Simulation summary

| Compound | Theory | Result |
|---|---|---|
| Nb3Te4(10-10)/HgCdTe2(100) [zincblende (110)] stack | r²SCAN+rVV10 | shortest distance across 2.74 Å; interface dipole -1.28 eV |
| Zr3Al3C5(0001)/Rb2SnCl6(111) stack | r²SCAN+rVV10 | shortest distance across 2.17 Å; interface dipole -1.00 eV |
| Ta2AlC(0001)/rhombohedral Ga2O3(01-12) stack | r²SCAN+rVV10 | shortest distance across 2.01 Å; interface dipole 0.83 eV |
| Au(110)/SrP(10-10) stack | r²SCAN+rVV10 | shortest distance across 2.37 Å; interface dipole 2.11 eV |
| LiGa(100)/Rb2S5(001) stack | r²SCAN+rVV10 | shortest distance across 2.32 Å; interface dipole 0.84 eV |
| Nb2Se3(10-1)/BaTiF6(10-10) stack | r²SCAN+rVV10 | shortest distance across 2.36 Å; interface dipole 0.25 eV |
| rhombohedral MoS2(0001)/cubic C(110) stack, coincidence cell 3 | r²SCAN+rVV10 | shortest distance across 3.26 Å |
| CoSi(100)/Bi2Se3O10(110) stack | r²SCAN+rVV10 | shortest distance across 1.73 Å; interface dipole -0.0786 eV |
| PtAl(100)/NbAs(001) stack | r²SCAN+rVV10 | shortest distance across 2.68 Å |
| Pd(100)/AlO2H(100) stack | r²SCAN+rVV10 | shortest distance across 2.25 Å; interface dipole 1.27 eV |
| Sn(100)/K2Te(111) stack | r²SCAN+rVV10 | shortest distance across 3.03 Å; interface dipole 2.08 eV |
| CoAl(110)/Sb2S3(100) stack | r²SCAN+rVV10 | shortest distance across 2.18 Å; interface dipole 0.24 eV |
| TiN(100)/PbSe(100) stack | r²SCAN+rVV10 | shortest distance across 2.87 Å |
| Au(111)/ZnGa2O4(111) stack, coincidence cell 2 | r²SCAN+rVV10 | shortest distance across 2.40 Å; interface dipole 1.15 eV |
| hexagonal C(0001)/AgScO2(0001) stack | r²SCAN+rVV10 | shortest distance across 2.40 Å; interface dipole 0.182 eV |
| HfMo2(111)/MnTiO3(0001) stack | r²SCAN+rVV10 | shortest distance across 2.24 Å; interface dipole 0.268 eV |